First-principles data

compound  space group  case  method  remark  result  measured
InPt$_{5}$Pd$_{6}$  Cmmm  -  r²SCAN  -  energy above hull (E$_{hull}$) 14 meV/atom; cohesive energy per atom 4.80 eV/atom; DOS at E$_{F}$ 1.23 per eV per atom; bare Sommerfeld coefficient 34.7 mJ/(mol K²); crystallographic density D$_{x}$ 15.57 g/cm^3; formation energy with SOC -0.178 eV/atom  -
CoRhSrAs$_{2}$  I$\bar{4}$m2  -  PBEsol+DMFT  -  Sommerfeld coefficient γ 13.235 mJ/(mol K²)  -
CaWN3  C2/m  -  r²SCAN, harmonic, at constant volume  -  C$_{v}$ (r2SCAN, harmonic, T = 298 K) 91.0 J/(mol K)  -
In$_{3}$Ba$_{4}$  C2/c  -  r²SCAN  -  energy above hull (E$_{hull}$) 89 meV/atom; cohesive energy per atom 2.62 eV/atom; DOS at E$_{F}$ 0.84 per eV per atom; bare Sommerfeld coefficient 13.93 mJ/(mol K²); crystallographic density D$_{x}$ 5.25 g/cm^3  -
ZrSbS$_{4}$  C2/m  -  r²SCAN+rVV10  -  energy above hull (E$_{hull}$) 90 meV/atom; cohesive energy per atom 4.49 eV/atom; DOS at E$_{F}$ 0.32 per eV per atom; bare Sommerfeld coefficient 4.50 mJ/(mol K²); crystallographic density D$_{x}$ 4.03 g/cm^3; formation energy with SOC -0.967 eV/atom  -
Al$_{8}$Zn$_{3}$Mg$_{3}$  Immm  -  r²SCAN  -  energy above hull (E$_{hull}$) 102 meV/atom; cohesive energy per atom 2.69 eV/atom; DOS at E$_{F}$ 0.31 per eV per atom; bare Sommerfeld coefficient 10.2 mJ/(mol K²); crystallographic density D$_{x}$ 3.26 g/cm^3  -
Ni$_{14}$CrSb  P4/mmm  -  r²SCAN  -  energy above hull (E$_{hull}$) 46 meV/atom; cohesive energy per atom 4.43 eV/atom; DOS at E$_{F}$ 1.19 per eV per atom; bare Sommerfeld coefficient 44.8 mJ/(mol K²); crystallographic density D$_{x}$ 9.21 g/cm^3; formation energy with SOC 0.015 eV/atom  -
Al$_{2}$NiMg  Pnma  -  r²SCAN  -  energy above hull (E$_{hull}$) 22 meV/atom; cohesive energy per atom 3.77 eV/atom; DOS at E$_{F}$ 0.22 per eV per atom; bare Sommerfeld coefficient 2.04 mJ/(mol K²); crystallographic density D$_{x}$ 3.68 g/cm^3  -
NiSbSe  P2$_{1}$3  -  r²SCAN  -  Cv (T = 50 K) 21.9 J/(mol K); Cv (T = 100 K) 50.1 J/(mol K); Cv (T = 200 K) 67.2 J/(mol K); Cv (T = 298 K) 71.1 J/(mol K); Cv (T = 600 K) 73.8 J/(mol K); Cv (T = 1000 K) 74.4 J/(mol K)  -
AgCo  P4/nmm  -  PBEsol+DMFT  -  Sommerfeld coefficient γ 46.08 mJ/(mol K²)  -
Y2CoPdC  P4/mmm  -1% biaxial strain in the (001) plane  PBEsol+DMFT  -  Sommerfeld coefficient γ 7.390 mJ/(mol K²)  -
CrP$_{3}$O$_{9}$  P2$_{1}$/c  -  r²SCAN+U  -  Cv (T = 50 K) 25 J/(mol K); Cv (T = 100 K) 69 J/(mol K); Cv (T = 200 K) 147 J/(mol K); Cv (T = 298 K) 196 J/(mol K); Cv (T = 600 K) 272 J/(mol K); Cv (T = 1000 K) 302 J/(mol K)  -
InNi$_{6}$Ta  P4/mmm  -  r²SCAN  -  energy above hull (E$_{hull}$) 0.0 meV/atom; cohesive energy per atom 5.02 eV/atom; DOS at E$_{F}$ 0.13 per eV per atom; bare Sommerfeld coefficient 2.48 mJ/(mol K²); crystallographic density D$_{x}$ 10.97 g/cm^3; formation energy with SOC -0.243 eV/atom  -
HfSrO$_{3}$  Pnma  -  a learned potential, quasi-harmonic to first order, at constant pressure, on a structure that the potential relaxed and DFT didn't  -  molar heat capacity C$_{p}$ at 300 K using a machine-learning force field 103.0 J/(mol K)  heat capacity 103.9 J/(mol K) (300 K)
WMoZn$_{2}$S$_{8}$  P2  -  PBEsol+DMFT  -  Sommerfeld coefficient γ 1.54 mJ/(mol K²)  -
non-crystalline zinc indium oxide (Zn$_{0.59}$In$_{0.41}$O$_{1.205}$)  -  -  r²SCAN+rVV10  a learned potential made the glass  vibrational contribution to the entropy at 300 K 2.80 k_B per atom; vibrational zero-point energy 58.0 meV/atom  -